First-principles data

With DFT-r2SCAN, we obtain for pyrite-type iron diselenide(221) surface (spin-restricted) a surface energy per unit area of 1.17 J/m².
Calculations on Sn at the Bi position (Sn_Bi) in CaBi₂HfO₆ (R3, #146) (3a site at x = 0, y = 0, z = 0.71, growth conditions giving the lowest defect formation energy) with r2SCAN with HSE06 band edges yield a formation energy for EF in the middle of the band gap of 1.48 eV.
Calculations on Bi₆PuO₁₂ (P1̄, #2) with r2SCAN+U yield a convex hull distance ΔE_hull of 26 meV/atom and a ρ of 9.12 g cm⁻³.
Calculations on CsYS₄ (P4/nbm, #125) with r2SCAN+rVV10 yield a convex hull distance ΔE_hull of 2 meV/atom, a crystal binding energy relative to isolated atoms of 4.38 eV atom⁻¹ and a ρ of 3.84 g cm⁻³.